Simulation summary

crystal; space group; functional; total magnetic moment [μB per formula unit]
monoclinic La2NiSnO6; P21/c; HSE; 0.00